Computed values

Cu<sub>4</sub>NbRu [F-43m, cubic] by BLYP => unit cell volume (24 atoms) 329.1 Å³
ordered AuGaS<sub>0.5</sub>Se<sub>1.5</sub> [P3m1, trigonal] by PBE+D3(BJ) => volume of the conventional unit cell 192.8 Å³, number of atoms in the cell 8, volume per atom 24.10 Å³